Computed values

formula, symmetry, functional, result
rhombohedral Ca-Cu-Ag compound Ca2Cu15Ag2, R-3m, r²SCAN, EFG V_zz (Ca) 1.02 ×10²¹ V/m²; EFG asymmetry (Ca) 0.00; Ca NQCC (absolute value) 1.01 MHz; highest-frequency Ca NQR line 0.216 MHz; EFG V_zz (Ag) 6.35 ×10²¹ V/m²; EFG asymmetry (Ag) 0.00
Ca2MgMoN4, Pmn21, r²SCAN, EFG V_zz (Ca) -2.74 ×10²¹ V/m²; EFG asymmetry (Ca) 0.23; Ca NQCC (absolute value) 2.70 MHz; highest-frequency Ca NQR line 0.576 MHz; EFG V_zz (Mg) 0.58 ×10²¹ V/m²; EFG asymmetry (Mg) 0.88
alpha'-strontium orthosilicate, Pnma, r²SCAN, EFG V_zz (Si) 1.18 ×10²¹ V/m²; EFG asymmetry (Si) 0.86
monoclinic C5H5ClNO4Re, P21/c, r2SCAN+rVV10, EFG V_zz (N) 2.66 ×10²¹ V/m²; EFG asymmetry (N) 0.14; N NQCC (absolute value) 1.32 MHz; highest-frequency N NQR line 1.03 MHz; EFG V_zz (Re) 4.00 ×10²¹ V/m²; EFG asymmetry (Re) 0.70
Ti4IrPd, P4/mmm, r²SCAN, EFG V_zz (Pd) -6.09 ×10²¹ V/m²; EFG asymmetry (Pd) 0.00; Pd NQCC (absolute value) 97.2 MHz; highest-frequency Pd NQR line 29.2 MHz
monoclinic NbWSeS3, Pm, r2SCAN+rVV10, EFG V_zz (Nb) -5.83 ×10²¹ V/m²; EFG asymmetry (Nb) 0.01; Nb NQCC (absolute value) 45.1 MHz; highest-frequency Nb NQR line 7.52 MHz; EFG V_zz (W) -16.7 ×10²¹ V/m²; EFG asymmetry (W) 0.06
La2IrPdCu, P4/nmm, r²SCAN, EFG V_zz (Pd) -9.15 ×10²¹ V/m²; EFG asymmetry (Pd) 0.00; Pd NQCC (absolute value) 146 MHz; highest-frequency Pd NQR line 43.8 MHz; EFG V_zz (Cu) 1.68 ×10²¹ V/m²; EFG asymmetry (Cu) 0.00
SrYIn, Pnma, r²SCAN, EFG V_zz (In) -2.92 ×10²¹ V/m²; EFG asymmetry (In) 0.65; In NQCC (absolute value) 54.6 MHz; highest-frequency In NQR line 8.78 MHz
Ni8Ge2Sb, C2/m, r²SCAN, EFG V_zz (Ge) 5.75 ×10²¹ V/m²; EFG asymmetry (Ge) 0.47; Ge NQCC (absolute value) 27.3 MHz; highest-frequency Ge NQR line 4.46 MHz; EFG V_zz (Sb) -9.71 ×10²¹ V/m²; EFG asymmetry (Sb) 0.05
monoclinic LiCl·2H2O, P21/c, r2SCAN+rVV10, EFG V_zz (Li) -0.106 ×10²¹ V/m²; EFG asymmetry (Li) 0.55; Li NQCC (absolute value) 0.103 MHz; highest-frequency Li NQR line 0.054 MHz; EFG V_zz (Cl) 1.48 ×10²¹ V/m²; EFG asymmetry (Cl) 0.24
monoclinic CsAsP2Se7, C2, r2SCAN+rVV10, EFG V_zz (Cs) 5.97 ×10²¹ V/m²; EFG asymmetry (Cs) 0.80; Cs NQCC (absolute value) 0.496 MHz; highest-frequency Cs NQR line 0.099 MHz; EFG V_zz (As) -1.40 ×10²¹ V/m²; EFG asymmetry (As) 0.55
triclinic C18H28N4O2S2Si, P-1, r2SCAN+rVV10, EFG V_zz (S) 19.6 ×10²¹ V/m²; EFG asymmetry (S) 0.03; S NQCC (absolute value) 32.9 MHz; highest-frequency S NQR line 16.5 MHz